compound; case; functional; median free path of the heat carriers [nm]; median group velocity of heat-carrying phonons [km s⁻¹]; median lifetime of heat-carrying phonons [ps]
double perovskite Ba2MgTeO6; for T = 600 K; r2SCAN; 23; 3.2; 6.4